Computed values

When orthorhombic La$_{2}$MgO$_{4}$ [Cmce, #64] is calculated with DFT (r2SCAN), the ω$_{LO}$,max is 703 cm-1.
We ran DFT (r2SCAN) on orthorhombic Zn$_{5}$Al$_{7}$ [Pmm2, #25] and found that its energy width ΔE of the hyperbolic window is 0.00 eV and its mean imaginary part of the interband dielectric function from 800 to 2500 nm is 54.
We ran DFT (r2SCAN) on tetragonal Ta$_{2}$Nb$_{2}$Ru [I4/mmm, #139] and found that its formation enthalpy is -0.3 eV atom⁻¹.
When (H3O)Fe2O(AsF6)4F [Pm] is calculated with r2SCAN+U+rVV10, the shear modulus is 12 GPa and the modulus of elasticity in tension is 31 GPa.
We ran TASK on orthorhombic Fe$_{3}$Co$_{3}$Ni$_{2}$ [Immm, #71] and found that its magnetic moment per atom is 1.9 μ_B/atom.
We ran DFT (r2SCAN) on tetragonal Y$_{3}$Rh$_{5}$Si$_{2}$ [P4/mbm, #127] and found that its Fermi-level density of states is 0.27 per eV per atom.
When trigonal Pt$_{2}$Zn$_{2}$Ge [P$\bar{3}$m1, #164] is calculated with SevenNet-0 (machine-learned potential), the atomic volume is 17 A^3/atom.
We ran r2SCAN+rVV10 on the (100) surface of AgCu2AsS4 [I-4] and found that its γ$_{surf}$ is 0.6 J/m^2.